We ran DFT-r2SCAN on rhombohedral Mn4CaS8 in R-3m and found that its V_zz(Ca) is -2.92 ×10²¹ V/m², its Ca-site field-gradient asymmetry parameter is 0.00, its Ca quadrupolar coupling magnitude is 2.88 MHz and its highest zero-field quadrupole resonance frequency of the Ca nuclei is 0.617 MHz.